Within r2SCAN+rVV10, CdI2-type HfSe2 is found to have a ∂P_a/∂T at constant strain at 300 K of 1.6 MPa/K, a thermal pressure coefficient along the b axis at 300 K of 1.6 MPa/K and a compressive thermal stress along c per unit temperature rise in a fixed cell at 300 K of 0.84 MPa/K.

TaFeSi (Pnma) was studied in DFT-r2SCAN, where its ∂P_a/∂T at constant strain at 300 K equals 4.3 MPa/K, its thermal pressure coefficient along the b axis at 300 K equals 4.8 MPa/K and its compressive thermal stress along c per unit temperature rise in a fixed cell at 300 K equals 3.2 MPa/K.

wurtzite BP (P63mc) was studied in DFT-r2SCAN, where its ∂P_a/∂T at constant strain at 300 K equals 1.5 MPa/K, its thermal pressure coefficient along the b axis at 300 K equals 1.5 MPa/K and its compressive thermal stress along c per unit temperature rise in a fixed cell at 300 K equals 1.6 MPa/K.